Ge2Se3Te [P-3m1]
functional: DFT (LDA)
unit cell volume: 263.4 Å³
number of formula units Z: 2

Ga3Si10Th8Zn5 [Amm2]
functional: DFT (r2SCAN)
unit cell volume (52 atoms): 1066 Å³
volume per atom: 20.50 Å³

HgLu3N [Pm-3m]
functional: DFT (r2SCAN)
unit cell volume (5 atoms): 99.75 Å³
volume per atom: 19.95 Å³

AgO6UV [P21/c]
functional: r²SCAN+U
unit cell volume: 523.8 Å³
number of atoms in the cell: 36

Ga3Ni3Si4 [Im-3m]
functional: DFT (r2SCAN)
unit cell volume (40 atoms): 540.0 Å³
volume per atom: 13.50 Å³

MgPbSe3Sn [P3m1]
functional: DFT (PBEsol)
unit cell volume (6 atoms): 151.0 Å³

ordered Mg0.5Cd0.5Cl2 [C2/m]
functional: PBE+D3(BJ)
unit cell volume (12 atoms): 281.5 Å³

As4CrNb6 [C2/m]
functional: DFT (PBE)
unit cell volume (44 atoms): 750.2 Å³

Au7Nb [Fm-3m]
functional: DFT (PBEsol)
unit cell volume (Z = 4): 549.1 Å³

As8P6Sr3 [P21/c]
functional: r²SCAN+rVV10
unit cell volume: 842.5 Å³
number of formula units Z: 2

Al2O6PbSn [R3]
functional: DFT (PBEsol)
unit cell volume (hexagonal axes): 328.1 Å³
number of formula units Z: 3

Pt6SiGe [Cm]
functional: PET-OMat-S (machine-learned potential)
unit cell volume: 247.3 Å³
number of formula units Z: 2
volume per atom: 15.46 Å³

BrH2La [R-3m]
functional: r²SCAN+rVV10
unit cell volume (hexagonal axes): 445.7 Å³
number of atoms in the cell: 24
volume per atom: 18.57 Å³

F8SiSr2 [C2/m]
functional: DFT (PBEsol)
unit cell volume (22 atoms): 309.3 Å³
volume per atom: 14.06 Å³

CsPSr [P4/nmm]
functional: DFT (PBEsol)
unit cell volume (6 atoms): 224.9 Å³
volume per atom: 37.49 Å³

Cd3Hg2ZnTe6 [Cm]
functional: DFT (PBEsol)
unit cell volume (Z = 2): 797.5 Å³